DFT results

At the a photodiode's simulation (drift-diffusion from r2SCAN and HSE06, with an input set by hand) level, Mg$_2$HgTe$_3$ (Cc, No. 9) (wavelength: 355, thickness: 2000, diameter: 80, bias: 5, gap: HSE06, bands: semilocal, electron mobility: 380) (remark: with an input set by hand) shows a photodiode bandwidth of 8.94 GHz, a quantum efficiency at 355 nm of 100 %, a bandwidth-efficiency product of 8.94 GHz and a saturation current density of 638.6 A/cm². According to a photodiode's simulation (drift-diffusion, with HSE06's gap and AMSET on r2SCAN's bands), SnSe$_2$ (P2$_1$/c, No. 14) has a photodiode bandwidth of 8.60 GHz, a bandwidth-efficiency product of 8.60 GHz, a saturation current density of 569.7 A/cm² and a quantum efficiency at 213 nm of 100 %.